Computed values

We ran r2SCAN+rVV10 on cubic Cu(110) deposited on tetragonal IrO2(100) and found that its work of separation is 2.49 J/m², its shortest distance across is 1.91 Å and its contact potential is -1.71 eV.

We ran PBEsol+DMFT on Ta2MoCrN4 in P-6m2 and found that its largest lasting moment of a d shell in the paramagnet is 0.717 μB, its largest instantaneous moment of a d shell is 2.040 μB and its mass enhancement of the quasiparticles is 1.427.

When Be1 Te2 Zn1 in P-4m2 is calculated with r2SCAN+rVV10, the mean Bader charge (Zn) is 0.57 e, the mean Bader charge (Be) is 1.55 e and the mean Bader charge (Te) is -1.06 e.

When Al1 Ge1 Ni14 in P4/mmm is calculated with DFT-r2SCAN, the net moment is 0.50 μB per atom.

We ran DFT-r2SCAN on Al9 Pd3 Sc2 in C2/c and found that its site moments (Sc) is 0.23 μB.

When Ag1 Ba1 Na1 S4 Ti1 in I-4 is calculated with DFT-PBEsol, the computed smallest direct gap is 0.878 eV.

When Al5 Ir1 Ni1 Ru3 in P4mm is calculated with r2SCAN+rVV10, the energy of formation is -0.80 eV per atom.

When LiNbO3-type MgSnO3 is calculated with GW (G0W0 from r2SCAN), the computed band gap is 4.87 eV. As measured, MgSnO3 (phase not stated) has an optical gap of 3.38 eV (film, direct allowed, spray-deposited from 1:1 Mg:Sn solution, annealed at 500 C, Tauc plot).